Calculated properties

compound, space group, functional, cell volume (Z = 2) [Å³]
Ag2CuCa5, "Pbam, orthorhombic", r²SCAN, 467.7